Calculated properties

We ran r²SCAN on CaScIn4O8 in R3m and found that its heat of formation is -2.28 eV/atom.

We ran r2SCAN+rVV10 on As2 Cs1 Mg2 Na1 in P4mm and found that its heat of formation is -0.78 eV/atom.

When Ca3As2O6 in P21/c is calculated with r²SCAN, the heat of formation is -2.48 eV/atom.

We ran r²SCAN on B1 Bi1 Sc3 in Pm-3m and found that its heat of formation is -0.65 eV/atom.